{"formula": "orthorhombic Li5AlH8", "sg": "Cmmm", "xc": "DFT (r2SCAN)", "cell volume V [Å³]": 254.0, "number of formula units Z": 2, "volume per atom [Å³]": 9.070}
{"formula": "cubic CaPdTe", "sg": "F-43m", "xc": "r2SCAN-L", "cell volume V [Å³]": 295.8, "number of atoms in the cell": 12}
{"formula": "trigonal KHg(SO4)2", "sg": "P-3", "xc": "DFT (r2SCAN)", "cell volume V (12 atoms) [Å³]": 174.8, "volume per atom [Å³]": 14.57}
{"formula": "hexagonal KNpO2(CO3)", "sg": "P6_3/mmc", "xc": "r2SCAN+U", "cell volume V [Å³]": 227.2, "number of atoms in the cell": 16}